{"compound": "Tm2Pt7Ni2Ge3", "space_group": "C2/c", "method": "DFT (PBE)", "unit-cell volume (56 atoms) [Å³]": 908.3}